Calculated properties

Calculations on Ag(NO3)2 (space group P2_1/c) with r2SCAN+rVV10 and HSE06 yield a frequency of the strongest IR mode of 1209 cm⁻¹, a maximum IR mode intensity of 4188 km/mol, a sum of infrared (IR) band intensities of 7822 km/mol and a highest LO frequency of the IR-active modes of 1529 cm⁻¹. With r2SCAN+U and HSE06, we obtain for A-site-ordered perovskite PrCu3Fe4O12 a frequency of the strongest IR mode of 479 cm⁻¹, a maximum IR mode intensity of 11247 km/mol, a sum of infrared (IR) band intensities of 19344 km/mol and a highest LO frequency of the IR-active modes of 645 cm⁻¹. With r2SCAN and HSE06, we obtain for the barium platinum iridium oxide BaPtIrO6 (space group P312) a frequency of the strongest IR mode of 519 cm⁻¹, a maximum IR mode intensity of 3590 km/mol, a sum of infrared (IR) band intensities of 7152 km/mol and a highest LO frequency of the IR-active modes of 664 cm⁻¹. With r2SCAN and HSE06, we obtain for the barium cerium zinc sulfide BaCe2ZnS5 (space group I4/mcm) a frequency of the strongest IR mode of 133 cm⁻¹, a maximum IR mode intensity of 1694 km/mol, a sum of infrared (IR) band intensities of 4555 km/mol and a highest LO frequency of the IR-active modes of 392 cm⁻¹. With DFT-r2SCAN, we obtain for BaZr4(AsO4)6 (space group R-3) a frequency of the strongest IR mode of 799 cm⁻¹, a maximum IR mode intensity of 9173 km/mol, a sum of infrared (IR) band intensities of 35064 km/mol and a highest LO frequency of the IR-active modes of 1027 cm⁻¹. With r2SCAN and HSE06, we obtain for the barium copper aluminum fluoride Ba3Cu2Al2F16 (space group P2_1) a frequency of the strongest IR mode of 606 cm⁻¹, a maximum IR mode intensity of 490 km/mol, a sum of infrared (IR) band intensities of 5877 km/mol and a highest LO frequency of the IR-active modes of 725 cm⁻¹. With DFT-r2SCAN, we obtain for Ba3LaRhO6 (space group R-3c) a frequency of the strongest IR mode of 421 cm⁻¹, a maximum IR mode intensity of 2374 km/mol, a sum of infrared (IR) band intensities of 7330 km/mol and a highest LO frequency of the IR-active modes of 531 cm⁻¹. Calculations on Na5ErMo4O16 (space group I41/a) with DFT-r2SCAN yield a frequency of the strongest IR mode of 768 cm⁻¹, a maximum IR mode intensity of 4723 km/mol, a sum of infrared (IR) band intensities of 14957 km/mol and a highest LO frequency of the IR-active modes of 950 cm⁻¹. Calculations on CuBe2GaSe4 (space group I-42m) with DFT-r2SCAN yield a frequency of the strongest IR mode of 431 cm⁻¹, a maximum IR mode intensity of 1619 km/mol, a sum of infrared (IR) band intensities of 2761 km/mol and a highest LO frequency of the IR-active modes of 537 cm⁻¹. With r2SCAN+rVV10 and r2SCAN, we obtain for InAl3Sb4 (space group P-43m) a frequency of the strongest IR mode of 308 cm⁻¹, a maximum IR mode intensity of 1293 km/mol, a sum of infrared (IR) band intensities of 1619 km/mol and a highest LO frequency of the IR-active modes of 331 cm⁻¹. Calculations on the silver zinc cobalt fluoride Ag2ZnCoF6 (space group P2_1/c) with r2SCAN+U and HSE06 yield a frequency of the strongest IR mode of 197 cm⁻¹, a maximum IR mode intensity of 265 km/mol, a sum of infrared (IR) band intensities of 2109 km/mol and a highest LO frequency of the IR-active modes of 488 cm⁻¹. Calculations on the tin oxide Sn2O3 (space group C2/m) with r2SCAN+rVV10 and r2SCAN yield a frequency of the strongest IR mode of 406 cm⁻¹, a maximum IR mode intensity of 932 km/mol, a sum of infrared (IR) band intensities of 3952 km/mol and a highest LO frequency of the IR-active modes of 705 cm⁻¹. With r2SCAN and HSE06, we obtain for double perovskite LiNd2IrO6 a frequency of the strongest IR mode of 563 cm⁻¹, a maximum IR mode intensity of 798 km/mol, a sum of infrared (IR) band intensities of 8907 km/mol and a highest LO frequency of the IR-active modes of 703 cm⁻¹. Calculations on the barium molybdenum oxide BaMoO3 (space group C222_1) with r2SCAN+U and PBEsol+U yield a frequency of the strongest IR mode of 514 cm⁻¹, a maximum IR mode intensity of 688 km/mol, a sum of infrared (IR) band intensities of 5587 km/mol and a highest LO frequency of the IR-active modes of 725 cm⁻¹. With r2SCAN+rVV10 and r2SCAN, we obtain for Sr2Ca2Bi2S (space group I4/mmm) a frequency of the strongest IR mode of 403 cm⁻¹, a maximum IR mode intensity of 792 km/mol, a sum of infrared (IR) band intensities of 2409 km/mol and a highest LO frequency of the IR-active modes of 415 cm⁻¹. With DFT-r2SCAN, we obtain for the zinc indium gallium oxide ZnInGaO4 (space group Cmcm) a frequency of the strongest IR mode of 410 cm⁻¹, a maximum IR mode intensity of 972 km/mol, a sum of infrared (IR) band intensities of 4181 km/mol and a highest LO frequency of the IR-active modes of 746 cm⁻¹. With r2SCAN+U and HSE06, we obtain for the cesium vanadium fluoride CsVF4 (space group P2/c) a frequency of the strongest IR mode of 548 cm⁻¹, a maximum IR mode intensity of 626 km/mol, a sum of infrared (IR) band intensities of 1942 km/mol and a highest LO frequency of the IR-active modes of 662 cm⁻¹. With DFT-r2SCAN, we obtain for Mg2PN3 (space group Cmc2_1) a frequency of the strongest IR mode of 978 cm⁻¹, a maximum IR mode intensity of 1299 km/mol, a sum of infrared (IR) band intensities of 6225 km/mol and a highest LO frequency of the IR-active modes of 1123 cm⁻¹. With r2SCAN+rVV10 and r2SCAN, we obtain for MgZnSnSe4 (space group I-4) a frequency of the strongest IR mode of 266 cm⁻¹, a maximum IR mode intensity of 499 km/mol, a sum of infrared (IR) band intensities of 1406 km/mol and a highest LO frequency of the IR-active modes of 316 cm⁻¹. Calculations on SrAl2O(BO3)2 (space group R-3c) with DFT-r2SCAN yield a frequency of the strongest IR mode of 1277 cm⁻¹, a maximum IR mode intensity of 5079 km/mol, a sum of infrared (IR) band intensities of 9075 km/mol and a highest LO frequency of the IR-active modes of 1406 cm⁻¹. With DFT-r2SCAN, we obtain for Pb5Zr2Ti3O15 (space group Pmm2) a frequency of the strongest IR mode of 157 cm⁻¹, a maximum IR mode intensity of 5575 km/mol, a sum of infrared (IR) band intensities of 35462 km/mol and a highest LO frequency of the IR-active modes of 818 cm⁻¹. With r2SCAN+rVV10 and r2SCAN, we obtain for Ba6AsP3 (space group R3) a frequency of the strongest IR mode of 189 cm⁻¹, a maximum IR mode intensity of 1059 km/mol, a sum of infrared (IR) band intensities of 4143 km/mol and a highest LO frequency of the IR-active modes of 243 cm⁻¹. With r2SCAN+rVV10 and PBEsol+U, we obtain for the zinc manganese gallium selenide ZnMnGa4Se8 (space group C2) a frequency of the strongest IR mode of 237 cm⁻¹, a maximum IR mode intensity of 462 km/mol, a sum of infrared (IR) band intensities of 2645 km/mol and a highest LO frequency of the IR-active modes of 272 cm⁻¹. With DFT-r2SCAN, we obtain for Ba2SrB6O12 (space group R-3c) a frequency of the strongest IR mode of 1250 cm⁻¹, a maximum IR mode intensity of 6004 km/mol, a sum of infrared (IR) band intensities of 15916 km/mol and a highest LO frequency of the IR-active modes of 1516 cm⁻¹. Calculations on orthorhombic HoCrO3 with r2SCAN+U and HSE06 yield a frequency of the strongest IR mode of 476 cm⁻¹, a maximum IR mode intensity of 624 km/mol, a sum of infrared (IR) band intensities of 4328 km/mol and a highest LO frequency of the IR-active modes of 730 cm⁻¹. With DFT-r2SCAN, we obtain for InAl7N8 (space group Cm) a frequency of the strongest IR mode of 651 cm⁻¹, a maximum IR mode intensity of 3559 km/mol, a sum of infrared (IR) band intensities of 16669 km/mol and a highest LO frequency of the IR-active modes of 882 cm⁻¹. With r2SCAN+rVV10 and HSE06, we obtain for the rubidium manganese telluride Rb2MnTe2 (space group Ibam) a frequency of the strongest IR mode of 175 cm⁻¹, a maximum IR mode intensity of 159 km/mol, a sum of infrared (IR) band intensities of 396 km/mol and a highest LO frequency of the IR-active modes of 201 cm⁻¹. Calculations on the lithium strontium cobalt nitride LiSr2CoN2 (space group P4_2/mnm) with r2SCAN and HSE06 yield a frequency of the strongest IR mode of 653 cm⁻¹, a maximum IR mode intensity of 1733 km/mol, a sum of infrared (IR) band intensities of 4042 km/mol and a highest LO frequency of the IR-active modes of 715 cm⁻¹. Calculations on Y2O2Se (space group P-3m1) with DFT-r2SCAN yield a frequency of the strongest IR mode of 353 cm⁻¹, a maximum IR mode intensity of 2147 km/mol, a sum of infrared (IR) band intensities of 3805 km/mol and a highest LO frequency of the IR-active modes of 571 cm⁻¹. Calculations on the magnesium aluminum selenide MgAl2Se4 (space group R-3m) with r2SCAN+rVV10 and r2SCAN yield a frequency of the strongest IR mode of 284 cm⁻¹, a maximum IR mode intensity of 1363 km/mol, a sum of infrared (IR) band intensities of 2328 km/mol and a highest LO frequency of the IR-active modes of 481 cm⁻¹. Calculations on the thallium gadolinium telluride Tl9GdTe6 (space group I4/m) with r2SCAN+rVV10 and PBEsol yield a frequency of the strongest IR mode of 51 cm⁻¹, a maximum IR mode intensity of 829 km/mol, a sum of infrared (IR) band intensities of 3738 km/mol and a highest LO frequency of the IR-active modes of 124 cm⁻¹. Calculations on the barium manganese arsenide Ba2MnAs2 (space group Ibam) with r2SCAN+rVV10 and PBEsol+U yield a frequency of the strongest IR mode of 99 cm⁻¹, a maximum IR mode intensity of 259 km/mol, a sum of infrared (IR) band intensities of 1199 km/mol and a highest LO frequency of the IR-active modes of 221 cm⁻¹.